Computed values

ordered Ti0.5Hf0.5C [P4/mmm] by DFT (r2SCAN) => calculated energy gap 0.00 eV